Computed values

- SrCuGaN (P4/nmm): HSE12s unit-cell volume 139.6 Å³, number of atoms in the cell 8
- orthorhombic TlBr: r2SCAN+rVV10 unit-cell volume 262.9 Å³, number of atoms in the cell 8
- SnHfSiO$_6$ (P2): MACE-MPA-0+D3(BJ) (machine-learned potential) unit-cell volume 179.3 Å³, number of atoms in the cell 9
- FePd$_2$PtNi$_4$ (P4mm): DFT-PBE unit-cell volume 102.7 Å³, number of atoms in the cell 8
- CdSnSSe (P-6m2): DFT-PBEsol unit-cell volume (8 atoms) 186.6 Å³
- CaBe3O4 (C2221): DFT-r2SCAN unit-cell volume (Z = 4) 294.1 Å³
- Fr2K2OCl2 (I4/mmm): DFT-HSE06 unit-cell volume 492.3 Å³, number of formula units Z 2
- VMnCoGa (F-43m): DFT-r2SCAN unit-cell volume (16 atoms) 196.3 Å³
- DyCl3 (Cmcm): r2SCAN+rVV10 unit-cell volume 376.2 Å³, number of atoms in the cell 16
- α-Sr3(PO4)2 (R-3m): DFT-HSE06 unit-cell volume (hexagonal axes) 502.3 Å³, number of atoms in the cell 39
- VMn$_2$Al$_3$ (P4mm): DFT-r2SCAN unit-cell volume (Z = 1) 84.72 Å³, volume per atom 14.12 Å³
- skutterudite IrAs$_3$: BEEF-vdW unit-cell volume (Z = 8) 642.2 Å³